First-principles data

Q: What does HSE06, as a correction to r2SCAN give for a (11$\bar{2}$0) slab of lead magnesium oxide PbMgO$_{3}$ [R3c, No. 161]?
A: The surface EA (HSE06) is 6.03 eV and the surface HSE06-calculated ionization energy (IE) is 8.10 eV.